DFT results

Li8TeS3 (space group Pm-3m); PBEsol; volume of the conventional unit cell 201.6 Å³; number of formula units Z 1
GeMn2O4 (space group Fd-3m); SevenNet-l3i5 (machine-learned potential) (remark: not the ground state); volume of the conventional unit cell (Z = 8) 655.0 Å³
Ni2VScP2 (space group P21/m); r2SCAN; volume of the conventional unit cell (12 atoms) 153.7 Å³; volume per atom 12.81 Å³
InHf3B (space group Pm-3m); r2SCAN; volume of the conventional unit cell 96.35 Å³; number of formula units Z 1; volume per atom 19.27 Å³